CoNiSi4 in Pmmn, orthorhombic
functional: PBE
volume of the conventional unit cell: 156.0 Å³
number of atoms in the cell: 12

SrAgAuSn2 in I-4m2, tetragonal
functional: r²SCAN
cell volume V (10 atoms): 255.2 Å³

VGa in P4/mmm, tetragonal
functional: r²SCAN
unit-cell volume: 28.72 Å³
number of atoms in the cell: 2

InSnI2Br in Cm
functional: PET-MAD-S 1.6 (machine-learned potential)
cell volume (Z = 4): 820.6 Å³

FeSi-type PtAl
functional: PET-OMATPES (a learned potential that was trained on r2SCAN), at its own relaxed structure and not DFT's
cell volume V: 116.0 Å³
number of atoms in the cell: 8

Sc2Pt2Ga in Immm, orthorhombic
functional: r²SCAN
volume of the conventional unit cell (10 atoms): 181.5 Å³
volume per atom: 18.15 Å³

UIrPN in R-3m
functional: r²SCAN
unit cell volume (hexagonal axes): 373.7 Å³
number of formula units Z: 6

GeSn3Si2N8 in Pm, monoclinic
functional: PET-OMat-S (machine-learned potential)
cell volume V (14 atoms): 196.7 Å³

Al3B5As8 in Cm, monoclinic
functional: PET-MAD-S 1.6 (machine-learned potential)
unit-cell volume: 555.6 Å³
number of formula units Z: 2

NaNi2Al2SbSi2O12 in P-1
functional: r2SCAN+U
conventional cell volume: 234.6 Å³
number of formula units Z: 1

barium magnesium fluoride in Cmc2_1, orthorhombic
functional: optB88-vdW
unit cell volume (Z = 4): 351.6 Å³
volume per atom: 14.65 Å³

RbSmCdTe3 in Cmcm, orthorhombic
functional: PBE
conventional cell volume (Z = 4): 916.8 Å³
volume per atom: 38.20 Å³

Ga2Al2NSb3 in R3m, rhombohedral
functional: PBEsol
cell volume V (hexagonal axes): 584.1 Å³
number of atoms in the cell: 24

VN4 in P-1, triclinic
functional: PET-OMat-S (machine-learned potential)
remark: not the ground state
unit cell volume: 41.92 Å³
number of atoms in the cell: 5

TaNbTiN3 in P-6, hexagonal
functional: PET-OMat-S (machine-learned potential)
conventional cell volume (Z = 1): 67.35 Å³

zinc-blende gallium(III) phosphide
functional: PBEsol
conventional cell volume: 160.7 Å³
number of atoms in the cell: 8

MgIr2O6 in P4_2/mnm, tetragonal
functional: MACE-MPA-0 (machine-learned potential)
conventional cell volume: 195.9 Å³
number of formula units Z: 2

AgAlTe2 in I-42d
functional: r²SCAN
unit-cell volume: 491.5 Å³
number of formula units Z: 4
volume per atom: 30.72 Å³

Ta2Ni3Ir in R-3m
functional: r²SCAN
cell volume (hexagonal axes, Z = 3): 241.6 Å³

HfTi2SiO8 in Pm, monoclinic
functional: r²SCAN
unit cell volume (12 atoms): 123.2 Å³

Ta5FeBi3 in P6_3/mcm, hexagonal
functional: PBE
volume of the unit cell (18 atoms): 358.7 Å³

Zr3PO in R-3, rhombohedral
functional: PBEsol
volume of the conventional unit cell (hexagonal axes, Z = 6): 507.3 Å³

AgV2TiF11 in C2/m
functional: PBE+U
cell volume V: 416.4 Å³
number of formula units Z: 2

Ag2Au6BiSb in C2, monoclinic
functional: HSE06
volume of the unit cell: 389.1 Å³
number of atoms in the cell: 20

cobalt monoxide in Cmc2_1, orthorhombic
functional: HSEsol
remark: doubtful: it relaxed to a cell whose proportions differ from the given one's by over 8%
volume of the unit cell (8 atoms): 92.09 Å³
volume per atom: 11.51 Å³

Sn3SSe2 in Immm, orthorhombic
functional: LAK
unit-cell volume: 342.1 Å³
number of atoms in the cell: 12
volume per atom: 28.51 Å³

LaCuGe2 in R-3m, rhombohedral
functional: PET-OMat-S (machine-learned potential)
unit cell volume (hexagonal axes): 246.8 Å³
number of formula units Z: 3

CaTi2In4 in I4/mmm
functional: SCAN+rVV10
unit cell volume: 303.9 Å³
number of formula units Z: 2

Fe6PbCSn3 in P6_3/mmc, hexagonal
functional: PBE
cell volume V (Z = 2): 341.0 Å³
volume per atom: 15.50 Å³

bismuth sulfide bromide in P3m1, trigonal
functional: r2SCAN+D4
cell volume V: 90.69 Å³
number of atoms in the cell: 3
volume per atom: 30.23 Å³

ScBiAl2O6 in R3, rhombohedral
functional: r²SCAN
volume of the unit cell (hexagonal axes): 311.5 Å³
number of formula units Z: 3

ScMn4Pd15 in P4/mmm, tetragonal
functional: r²SCAN
volume of the unit cell (20 atoms): 300.6 Å³